We ran DFT-r2SCAN on the (110) surface of Ni2AlO4 in Fd-3m (ending in half a plane of NiO2 over NiAlO2) and found that its moment within spheres of topmost atoms (Ni) is 1.34 μB.

We ran DFT-r2SCAN on a delafossite EuCuO2(10-11) slab (top layer a half-occupied layer of Eu, then O) and found that its moment within spheres of topmost atoms (Eu) is 6.17 μB.

When a Ti2VIn(101) slab in #123 (top layer a half-occupied layer of V, then Ti) is calculated with DFT-r2SCAN, the moment within spheres of topmost atoms (V) is 2.32 μB.

When a Heusler Pd2MnGe(111) slab (top layer a half-occupied layer of Ge, then Pd) is calculated with DFT-r2SCAN, the moment within spheres of topmost atoms (Mn) is 4.11 μB.

When the (0001) surface of ZrFe6Ge4 in R-3m (ending in Ge over 3 Fe) is calculated with DFT-r2SCAN, the moment within spheres of topmost atoms (Fe) is 2.95 μB.

We ran DFT-r2SCAN on a MnIr5Al4(110) slab in #123 (top layer MnIr5Al4, then MnIr5Al4) and found that its moment within spheres of topmost atoms (Mn) is 4.07 μB.

When the (010) face of hübnerite (manganese tungsten oxide) (top layer 2 O, then Mn) is calculated with r2SCAN+U, the moment within spheres of topmost atoms (Mn) is 4.07 μB.

We ran r2SCAN+U on the (110) surface of Mg4VO5 in I4/m (ending in MgO over MgO and VO) and found that its moment within spheres of topmost atoms (V) is 2.18 μB.

When the (20-1) surface of Sc2CoSi2 in C2/m (ending in Sc over ScSi) is calculated with DFT-r2SCAN, the moment within spheres of topmost atoms (Co) is 0.80 μB.

When the (110) surface of V2PdPt3 in Pmm2 (ending in V2PdPt3 over V2PdPt3) is calculated with DFT-r2SCAN, the moment within spheres of topmost atoms (V) is 1.79 μB.

We ran r2SCAN+U on a CaNi(CO3)2(10-14) slab in #148 (top layer O, then O and C) and found that its moment within spheres of topmost atoms (Ni) is 1.70 μB.

When a Fe2BP3O12(0001) slab in #176 (top layer Fe, then 3 O) is calculated with r2SCAN+U, the moment within spheres of topmost atoms (Fe) is 3.68 μB.

When a chromium antimony triselenide(101) slab in #62 (top layer Sb, then a half-occupied layer of Se and Se) is calculated with r2SCAN+rVV10, the moment within spheres of topmost atoms (Cr) is 2.94 μB.